According to r2SCAN, BaNiAl9 in P63/mmc has a reflectance (450 nm) of 71 %, a reflectance (550 nm) of 69 %, a reflectance (633 nm) of 66 % and a reflectance (650 nm) of 67 %.
According to r2SCAN, CuTa₂B₂ in Pmmn has a volume of 11.4 Å³ per atom.
According to r2SCAN+U, BaCo2RuO5 in P1 has a density of 6.19 g/cm³, an energy above competing phases of 51 meV/atom and a states at Fermi level of 0.20 per eV per atom.
According to r2SCAN, Ti4MnFe3 in P4/mmm has a hydrostatic bulk modulus of 168 GPa.